First-principles data

HSE06, on the structure from r2SCAN+rVV10 run on CuPt-ordered AlAs2Ga finished: ε_∞ (HSE06) = 9.36
HSE06, on the structure from rev-vdW-DF2 run on GeSe (space group Cmcm) finished: ε_∞ (HSE06) = 23.25